Computed values

| compound | space group | theory | real part of the dielectric function at 633 nm | imaginary permittivity ε″ at 633 nm |
|---|---|---|---|---|
| orthorhombic Ca₅Mg₂Ni₂ | Cmce | r²SCAN | -7.6 | 10 |
| orthorhombic RhAu₃Zn₇ | Cmcm | r²SCAN | -14 | 15 |
| hexagonal TiMoGaC | P6₃mc | r²SCAN | 7.6 | 18 |
| hexagonal YMgPt₂P₂ | P6₃/mmc | r²SCAN | -5.4 | 9.8 |